HSE06 predicts that TiVO₃ (R3c) has a clamped-ion dielectric permittivity ε(∞) of 9.47, an index of refraction of 3.08, a birefringence Δn of 0.063, a below-gap reflectance of 0.259 and an electronic part of the polarisability (αel) of 9.17 Å³ per formula unit.